DFT results

Within r2SCAN, Tm5Pd2Tl in P4/mmm is found to have a cell volume V (Z = 1) of 194.0 Å³.
Within r2SCAN, orthorhombic PdCo2SiO4 in Fmm2, no. 42 is found to have a cell volume V of 374.6 Å³, a number of atoms in the cell of 32 and a volume per atom of 11.71 Å³.
Within rev-vdW-DF2, trigonal TiSeS in P3m1, no. 156 is found to have a cell volume V (Z = 2) of 124.3 Å³.
Within r2SCAN, rhombohedral CuPt2Li in R-3m, no. 166 is found to have a cell volume V (hexagonal axes, Z = 3) of 164.2 Å³.
Within r2SCAN-L, trigonal Mg2SiO4 in P-3m1, no. 164 is found to have a cell volume V (Z = 2) of 145.0 Å³ and a volume per atom of 10.36 Å³.
Within r2SCAN+rVV10, hexagonal Cr2Te2Se in P6_3/mmc, no. 194 is found to have a cell volume V (10 atoms) of 236.7 Å³.
Within r2SCAN, hcp Cd is found to have a cell volume V of 44.04 Å³, a number of atoms in the cell of 2 and a volume per atom of 22.02 Å³.
Within PET-OMat-S (machine-learned potential), orthorhombic Ru7Nb in Cmm2, no. 35 is found to have a cell volume V (Z = 2) of 228.8 Å³.